Computed values

Pnma LaBO3(011) on Pmc21 ScAlN2(100) [wurtzite (11-20)], fit 2; r2SCAN+rVV10 with HSE06 band edges; valence band step from ScAlN$_2$ to LaBO$_3$ -3.29 eV; conduction band step from ScAlN$_2$ to LaBO$_3$ -0.767 eV
chalcopyrite CuInTe$_2$(110)/chalcopyrite AgGaTe$_2$(110) heterostructure; r2SCAN+rVV10 (remark: not checked against measurements); valence band step from AgGaTe$_2$ to CuInTe$_2$ 0.27 eV; conduction band step from AgGaTe$_2$ to CuInTe$_2$ -0.05 eV
cubic AlP(110)/Th3P4-type Th$_3$Sb$_4$(110) heterostructure; r2SCAN+rVV10 with HSE06 band edges; valence band step from Th$_3$Sb$_4$ to AlP -1.31 eV; conduction band step from Th$_3$Sb$_4$ to AlP 0.82 eV
rhombohedral LiRhO$_2$(10-14)/tetragonal SnO$_2$(101) heterostructure; r2SCAN+rVV10 with HSE06 band edges; valence band step from SnO$_2$ to LiRhO$_2$ 1.47 eV; conduction band step from SnO$_2$ to LiRhO$_2$ 2.00 eV
cubic Hg$_3$S$_2$Cl$_2$(100)/hexagonal BN(0001) heterostructure; r2SCAN+rVV10 with HSE06 band edges; valence band step from BN to Hg$_3$S$_2$Cl$_2$ 0.14 eV; conduction band step from BN to Hg$_3$S$_2$Cl$_2$ -2.30 eV
P-4m2 AlInP2(112) [zincblende (110)] on F-43m AlAs(110); r2SCAN+rVV10 with dielectric-dependent hybrid r2SCAN band edges (remark: not checked against measurements); valence band step from AlAs to AlInP$_2$ -0.05 eV; conduction band step from AlAs to AlInP$_2$ 0.08 eV
rhombohedral La$_4$Ti$_3$O$_{12}$(0001)/rhombohedral Al$_4$C$_3$(0001) heterostructure; r2SCAN+rVV10 with HSE06 band edges; valence band step from Al$_4$C$_3$ to La$_4$Ti$_3$O$_{12}$ -3.37 eV; conduction band step from Al$_4$C$_3$ to La$_4$Ti$_3$O$_{12}$ -1.02 eV
hexagonal GaN(0001)B/α-Li$_2$O(111) heterostructure, fit 2; r2SCAN+rVV10 with HSE06 band edges; valence band step from Li$_2$O to GaN 0.400 eV; conduction band step from Li$_2$O to GaN -3.07 eV
monoclinic LaTaO$_4$(001)/C-type Dy$_2$O$_3$(110) heterostructure; r2SCAN+rVV10 with HSE06 band edges (remark: 4f levels left out); valence band step from Dy$_2$O$_3$ to LaTaO$_4$ 0.58 eV; conduction band step from Dy$_2$O$_3$ to LaTaO$_4$ 0.09 eV
tetragonal BaMoO$_4$(001)/cubic ZrOS(100) heterostructure; r2SCAN+rVV10 with HSE06 band edges; valence band step from ZrOS to BaMoO$_4$ -2.55 eV; conduction band step from ZrOS to BaMoO$_4$ -0.509 eV
P4/nmm PbBrF(001) on C2/m As2Te3(100); r2SCAN+rVV10 with HSE06 band edges; valence band step from As$_2$Te$_3$ to PbBrF -2.68 eV
trigonal Er$_2$O$_2$Se(01-11)/tetragonal Ga$_2$AsP(100) [zincblende (110)] heterostructure; r2SCAN+rVV10 with HSE06 band edges (remark: 4f levels left out); valence band step from Ga$_2$AsP to Er$_2$O$_2$Se -1.10 eV; conduction band step from Ga$_2$AsP to Er$_2$O$_2$Se 0.11 eV
Fm-3m LiF(100) on I41/amd TiO2(112); r2SCAN+rVV10 with HSE06 band edges; valence band step from TiO$_2$ to LiF -1.94 eV; conduction band step from TiO$_2$ to LiF 6.32 eV
rhombohedral AgScO$_2$(0001)/tetragonal AlInP$_2$(100) [zincblende (110)] heterostructure, fit 3; r2SCAN+rVV10 with HSE06 band edges; valence band step from AlInP$_2$ to AgScO$_2$ -0.915 eV; conduction band step from AlInP$_2$ to AgScO$_2$ 0.420 eV
trigonal CaMg$_2$As$_2$(0001)/cubic Si(110) heterostructure, fit 3; r2SCAN+rVV10 with HSE06 band edges; valence band step from Si to CaMg$_2$As$_2$ -0.475 eV; conduction band step from Si to CaMg$_2$As$_2$ 0.251 eV
orthorhombic AlGaN$_2$(010) [wurtzite (10-10)]/monoclinic InTaO$_4$(010) heterostructure; r2SCAN+rVV10 with HSE06 band edges; valence band step from InTaO$_4$ to AlGaN$_2$ 1.56 eV; conduction band step from InTaO$_4$ to AlGaN$_2$ 0.59 eV